Calculated properties

We ran r²SCAN on ScNiPtZn in #119 and found that its energy above the ground-state hull is 52 meV/atom, its cohesive energy Ec is 4.69 eV/atom, its Fermi-level density of states is 0.33 per eV per atom, its bare electronic specific heat coefficient γ is 3.12 mJ/(mol K²), its ρ is 10.35 g/cm3 and its ΔEf with SOC is -0.723 eV/atom. We ran r²SCAN on PrPdGa in #62 and found that its energy above the ground-state hull is 0.0 meV/atom, its Fermi-level density of states is 0.58 per eV per atom, its bare electronic specific heat coefficient γ is 4.08 mJ/(mol K²) and its ρ is 8.27 g/cm3. When Co2FeS4 in #91 is calculated with r²SCAN, the energy above the ground-state hull is 55 meV/atom, the cohesive energy Ec is 4.20 eV/atom, the Fermi-level density of states is 0.20 per eV per atom, the bare electronic specific heat coefficient γ is 3.36 mJ/(mol K²) and the ρ is 4.47 g/cm3. When Ba2AgSi3 in #69 is calculated with r²SCAN, the energy above the ground-state hull is 0.0 meV/atom, the cohesive energy Ec is 4.01 eV/atom, the Fermi-level density of states is 0.17 per eV per atom, the bare electronic specific heat coefficient γ is 2.40 mJ/(mol K²) and the ρ is 4.84 g/cm3. We ran r2SCAN+rVV10 on Ca3Y3MnSe8 in R-3m and found that its energy above the ground-state hull is 55 meV/atom, its cohesive energy Ec is 5.02 eV/atom, its Fermi-level density of states is 0.20 per eV per atom, its bare electronic specific heat coefficient γ is 7.2 mJ/(mol K²) and its ρ is 4.63 g/cm3. We ran r²SCAN on Y2MgRh4Sn3 in P-4m2 and found that its energy above the ground-state hull is 128 meV/atom, its cohesive energy Ec is 4.86 eV/atom, its Fermi-level density of states is 0.56 per eV per atom, its bare electronic specific heat coefficient γ is 13.2 mJ/(mol K²), its ρ is 7.91 g/cm3 and its ΔEf with SOC is -0.707 eV/atom. We ran r²SCAN on ScNi2Zn in #139 and found that its energy above the ground-state hull is 49 meV/atom, its cohesive energy Ec is 4.10 eV/atom, its Fermi-level density of states is 0.69 per eV per atom, its bare electronic specific heat coefficient γ is 6.48 mJ/(mol K²) and its ρ is 7.07 g/cm3. We ran r²SCAN on Ca3PdPt8 in R3m and found that its energy above the ground-state hull is 12 meV/atom, its cohesive energy Ec is 5.46 eV/atom, its Fermi-level density of states is 0.42 per eV per atom, its bare electronic specific heat coefficient γ is 11.9 mJ/(mol K²), its ρ is 13.69 g/cm3 and its ΔEf with SOC is -0.785 eV/atom. We ran r2SCAN+rVV10 on PaHBr2 in #194 and found that its energy above the ground-state hull is 0.0 meV/atom, its cohesive energy Ec is 4.32 eV/atom, its Fermi-level density of states is 0.05 per eV per atom, its bare electronic specific heat coefficient γ is 0.44 mJ/(mol K²), its ρ is 7.02 g/cm3 and its ΔEf with SOC is -1.261 eV/atom. When Na3Sc2PaS6 in C2/m is calculated with r²SCAN, the energy above the ground-state hull is 35 meV/atom, the cohesive energy Ec is 4.84 eV/atom, the Fermi-level density of states is 0.43 per eV per atom, the bare electronic specific heat coefficient γ is 12.0 mJ/(mol K²), the ρ is 3.80 g/cm3 and the ΔEf with SOC is -1.895 eV/atom. We ran r²SCAN on Fe3Co2 in R-3m and found that its energy above the ground-state hull is 33 meV/atom, its cohesive energy Ec is 4.85 eV/atom, its Fermi-level density of states is 0.42 per eV per atom, its bare electronic specific heat coefficient γ is 4.95 mJ/(mol K²) and its ρ is 8.27 g/cm3. We ran r²SCAN on TlNiUS3 in Cmcm and found that its energy above the ground-state hull is 0.0 meV/atom, its cohesive energy Ec is 4.68 eV/atom, its Fermi-level density of states is 0.27 per eV per atom, its bare electronic specific heat coefficient γ is 3.78 mJ/(mol K²), its ρ is 7.10 g/cm3 and its ΔEf with SOC is -1.149 eV/atom. When La6Rh2IrTe3 in #12 is calculated with r2SCAN+rVV10, the energy above the ground-state hull is 56 meV/atom, the cohesive energy Ec is 5.61 eV/atom, the Fermi-level density of states is 0.64 per eV per atom, the bare electronic specific heat coefficient γ is 18.2 mJ/(mol K²), the ρ is 7.48 g/cm3 and the ΔEf with SOC is -1.254 eV/atom. We ran r²SCAN on BaHf2F11 in Ibam and found that its energy above the ground-state hull is 106 meV/atom, its cohesive energy Ec is 5.49 eV/atom, its Fermi-level density of states is 0.83 per eV per atom, its bare electronic specific heat coefficient γ is 27.6 mJ/(mol K²), its ρ is 4.71 g/cm3 and its ΔEf with SOC is -3.746 eV/atom. We ran r²SCAN on La10Ga3Bi3 in P-62m and found that its energy above the ground-state hull is 67 meV/atom, its cohesive energy Ec is 4.14 eV/atom, its Fermi-level density of states is 0.89 per eV per atom, its bare electronic specific heat coefficient γ is 33.4 mJ/(mol K²), its ρ is 6.94 g/cm3 and its ΔEf with SOC is -0.711 eV/atom. We ran r²SCAN on FeCo3 in I4/mmm and found that its energy above the ground-state hull is 101 meV/atom, its cohesive energy Ec is 4.72 eV/atom, its Fermi-level density of states is 0.58 per eV per atom, its bare electronic specific heat coefficient γ is 5.48 mJ/(mol K²) and its ρ is 8.74 g/cm3. When Mg5Zn in #123 is calculated with r²SCAN, the energy above the ground-state hull is 32 meV/atom, the cohesive energy Ec is 1.68 eV/atom, the Fermi-level density of states is 0.41 per eV per atom, the bare electronic specific heat coefficient γ is 5.70 mJ/(mol K²) and the ρ is 2.48 g/cm3. When RhIrPt in #156 is calculated with r²SCAN, the energy above the ground-state hull is 45 meV/atom, the cohesive energy Ec is 6.07 eV/atom, the Fermi-level density of states is 1.31 per eV per atom, the bare electronic specific heat coefficient γ is 9.24 mJ/(mol K²), the ρ is 18.83 g/cm3 and the ΔEf with SOC is 0.005 eV/atom. When Sc3Ta2WC6 in #12 is calculated with r²SCAN, the energy above the ground-state hull is 0.0 meV/atom, the cohesive energy Ec is 7.52 eV/atom, the Fermi-level density of states is 0.19 per eV per atom, the bare electronic specific heat coefficient γ is 5.3 mJ/(mol K²), the ρ is 9.08 g/cm3 and the ΔEf with SOC is -0.711 eV/atom. When PdPtCuGa in #47 is calculated with r²SCAN, the energy above the ground-state hull is 18 meV/atom, the cohesive energy Ec is 4.63 eV/atom, the Fermi-level density of states is 0.17 per eV per atom, the bare electronic specific heat coefficient γ is 1.56 mJ/(mol K²), the ρ is 13.04 g/cm3 and the ΔEf with SOC is -0.487 eV/atom. When Ru5RhGa6 in #71 is calculated with r²SCAN, the energy above the ground-state hull is 3 meV/atom, the cohesive energy Ec is 4.91 eV/atom, the Fermi-level density of states is 0.76 per eV per atom, the bare electronic specific heat coefficient γ is 21.4 mJ/(mol K²) and the ρ is 10.54 g/cm3. When FeNiCu2 in #99 is calculated with r²SCAN, the energy above the ground-state hull is 79 meV/atom, the cohesive energy Ec is 4.25 eV/atom, the Fermi-level density of states is 0.52 per eV per atom, the bare electronic specific heat coefficient γ is 4.92 mJ/(mol K²) and the ρ is 8.83 g/cm3. When Ru2ZrAl in #123 is calculated with r²SCAN, the energy above the ground-state hull is 2 meV/atom, the cohesive energy Ec is 6.21 eV/atom, the Fermi-level density of states is 0.51 per eV per atom, the bare electronic specific heat coefficient γ is 4.80 mJ/(mol K²) and the ρ is 8.70 g/cm3. When YScGa3 in Cmcm is calculated with r²SCAN, the energy above the ground-state hull is 9 meV/atom, the cohesive energy Ec is 4.06 eV/atom, the Fermi-level density of states is 0.44 per eV per atom, the bare electronic specific heat coefficient γ is 5.25 mJ/(mol K²) and the ρ is 5.54 g/cm3. When Ba4GaSb4 in #137 is calculated with r2SCAN+rVV10, the energy above the ground-state hull is 47 meV/atom, the cohesive energy Ec is 3.67 eV/atom, the Fermi-level density of states is 0.58 per eV per atom, the bare electronic specific heat coefficient γ is 12.33 mJ/(mol K²), the ρ is 5.19 g/cm3 and the ΔEf with SOC is -1.107 eV/atom. We ran r²SCAN on YNi3Rh2 in #65 and found that its energy above the ground-state hull is 37 meV/atom, its cohesive energy Ec is 5.18 eV/atom, its Fermi-level density of states is 0.96 per eV per atom, its bare electronic specific heat coefficient γ is 13.56 mJ/(mol K²) and its ρ is 8.95 g/cm3. We ran r²SCAN on GaV2S4 in #44 and found that its energy above the ground-state hull is 239 meV/atom, its cohesive energy Ec is 4.33 eV/atom, its Fermi-level density of states is 0.20 per eV per atom, its bare electronic specific heat coefficient γ is 3.29 mJ/(mol K²) and its ρ is 3.76 g/cm3. When CeMgPdSi2 in #119 is calculated with r²SCAN, the energy above the ground-state hull is 0.0 meV/atom, the cohesive energy Ec is 4.60 eV/atom, the Fermi-level density of states is 0.30 per eV per atom, the bare electronic specific heat coefficient γ is 3.55 mJ/(mol K²) and the ρ is 5.80 g/cm3. When NbNi4B2 in #65 is calculated with r²SCAN, the energy above the ground-state hull is 59 meV/atom, the cohesive energy Ec is 5.73 eV/atom, the Fermi-level density of states is 0.73 per eV per atom, the bare electronic specific heat coefficient γ is 12.11 mJ/(mol K²) and the ρ is 8.41 g/cm3. When Ag2CoV2Se6 in #12 is calculated with r²SCAN, the energy above the ground-state hull is 58 meV/atom, the cohesive energy Ec is 3.71 eV/atom, the Fermi-level density of states is 0.04 per eV per atom, the bare electronic specific heat coefficient γ is 1.1 mJ/(mol K²) and the ρ is 5.77 g/cm3. When Y2InAs in #63 is calculated with r2SCAN+rVV10, the energy above the ground-state hull is 39 meV/atom, the cohesive energy Ec is 4.79 eV/atom, the Fermi-level density of states is 0.54 per eV per atom, the bare electronic specific heat coefficient γ is 5.08 mJ/(mol K²) and the ρ is 5.82 g/cm3. When BiZrS2 in #166 is calculated with r²SCAN, the energy above the ground-state hull is 122 meV/atom, the cohesive energy Ec is 4.69 eV/atom, the Fermi-level density of states is 0.48 per eV per atom, the bare electronic specific heat coefficient γ is 4.52 mJ/(mol K²), the ρ is 6.18 g/cm3 and the ΔEf with SOC is -1.238 eV/atom.